First-principles data

With PBEsol, we obtain for RuPbS4 in Cmmm a unit cell volume of 256.7 Å³, a number of atoms in the cell of 12 and a volume per atom of 21.39 Å³. With PBE, we obtain for Pt2Cu3 in I4/mmm a unit cell volume (Z = 2) of 134.1 Å³.